Ca4BiTe2Br (I4/mmm) by rVV10 → calculated VBM–CBM gap 1.1 eV